Bi4SeS2 in R-3m / r2SCAN+rVV10 / shortest Bi–S distance 2.78 Å / first-neighbor distance r(Bi–Bi) 3.00 Å / shortest Bi–Se distance 3.07 Å
CaAu2SnSe4 in I222, n-type carriers / r2SCAN+SOC / thermopower at 600 K for a doping level of 1e+18 cm⁻³ -541 μV K⁻¹ / thermopower at 600 K for a doping level of 1e+19 cm⁻³ -346 μV K⁻¹ / thermopower at 600 K for a doping level of 1e+20 cm⁻³ -177 μV K⁻¹ / thermopower at 600 K for a doping level of 1e+21 cm⁻³ -82 μV K⁻¹
Ni6AlSi in Fm-3m / DFT (r2SCAN) / largest site-resolved magnetic moment 0.25 μ_B / μ0M 0.16 T / magnitude of the spin polarization at the Fermi level 67 % / magnetic energy difference ΔE = E_other − EFM (lowest-energy other order) 9 meV per magnetic atom
fluorite-structured NiSi2 (110)–Tl (0001) interface / r2SCAN+rVV10 / work of separation (WoS) 1.28 J m⁻² / work of adhesion (lesser of the work of separation and twice the metal surface energy) 0.94 J m⁻² / contact angle (CA) 0 deg / interface spacing 2.65 Å
Rh (111)/1L-WSi2N4 junction / r2SCAN+rVV10 / Wad (unrelaxed) 0.541 J m⁻² / interface distance d 3.07 Å / work function Φ of the contact 5.27 eV / shift of the vacuum level caused by the 2D overlayer -1.04 eV
La4SnAs2S in P2/m / r2SCAN+rVV10 / enthalpy of formation -1.73 eV atom⁻¹
Cu2CdGeSeS3 in Cm, F-on-S substitution, site 2a at 0.89 0 0.75, in the growth that favours it most / r2SCAN with HSE06 band edges / midgap formation energy 1.23 eV
MgS in F-43m / a model fitted to full electron-phonon transport (PBEsol, on bands fitted to HSE06's, with spin-orbit coupling) / optimised power factor S²σ for hole doping (directional mean, model calibrated on full matrix elements) 8.2 μW/(cm K²)
magnesium acetylide (MgC2) in P42/mnm, +0.5% biaxial strain in the (001) plane / DFT-PBEsol / min. optical phonon freq. at Γ (imag. as negative) -100.7 1/cm / average high-frequency dielectric constant 4.247 / n∞ (orientational average) 2.061 / birefringence (ne − no) -0.172
Pm-3m RuAl (100)/F-43m GaP (110) interface / r2SCAN+rVV10 / shortest nearest-neighbor distance across the interface 2.27 Å / interface dipole (ID) -0.673 eV
β-gallium(III) oxide, defect pair of an In-on-Ga substitution and a Cl-on-O substitution / PBE0 / binding energy of the complex for Cl_O (q = +1) + In_Ga (q = 0) ⇌ (Cl_O-In_Ga) (q = +1) (positive means attraction) -0.14 eV
BaMgFeF7 in P21/c / hybrid DFT (HSE06) / calculated direct band gap 5.31 eV
Ba3Se2S in P-3m1, at 600 K / r2SCAN+rVV10 / cubic force at classical thermal amplitudes (% of harmonic) 28 / four-phonon percentage of the total scattering rate of heat-carrying phonons 17 / off-diagonal contribution to lattice thermal conductivity in percent 6
CsAgInF6 in Imma / DFT (r2SCAN) / shortest Ag–F distance 2.05 Å / shortest In–F distance 2.06 Å / shortest Cs–F distance 3.21 Å
Ti3Sb in Pmmn / DFT (r2SCAN) / resistivity–mean free path product along the worst axis 83.6 ×10⁻¹⁶ Ω m²
Fm-3m Pt(111) on P21 AsS2(100) / r2SCAN+rVV10 (remark: this method failed a lab check: work of separation) / work of interfacial separation 1.73 J m⁻²
SrAl2As2O7 in R32 / evGW0 / calculated band-gap energy 7.48 eV
Bi6MoO12 in R-3, (11-20) slab / the study of adsorption in HSE06 (starting from r2SCAN's structures) / hybrid-DFT (HSE06) adsorption energy for *H -0.45 eV
Gd2Ru3Ge5 in Ibam / DFT (r2SCAN) / V/N 17.7 A^3/atom
Ag3PuI2F6 in C2/m / r2SCAN+U / m(Pu) 2.79 μ_B
Li3CeBi2 in P-3m1, +1.5% biaxial strain in the (10-10) plane / DFT-PBEsol / min. optical phonon freq. at Γ (imag. as negative) 62.96 1/cm
Ni3PaO6 in R3 / r2SCAN+U / magnetic moment 0.00 μ_B/atom
PdSn2 in I41/acd, (116) surface, ending in Sn over 2 Sn / DFT (r2SCAN) / γ_surf 0.64 J m⁻²
Si3C in P-4m2 / DFT (r2SCAN) / u_rms of Si along c at 298 K 0.065 Å / root-mean-square displacement of silicon perpendicular to the c axis at 298 K 0.069 Å / u_rms of C along c at 298 K 0.069 Å / root-mean-square displacement of carbon perpendicular to the c axis at 298 K 0.070 Å